Calculated properties

Within r²SCAN with HSE06 band edges, Mg on La's site in LaV2O6(IO3) (Pbcm) (in equilibrium with the phases into which the crystal would decompose) (remark: further charges may be stable) is found to have a formation energy with the Fermi level at midgap of 1.46 eV.
SrMn2F6 (P-31m) was studied in mBJ, where its largest on-site spin moment equals 4.649 μB.